DFT results

Task: estimate the MACE-MPA-0 (machine-learned potential) result for NbW₃CN₃ (No. 8).
Answer: volume of the unit cell (16 atoms) 163.7 Å³

Q: What does r2SCAN give for Sc₂HfIr₂ (No. 164)?
A: The volume of the unit cell is 98.51 Å³ and the number of formula units Z is 1.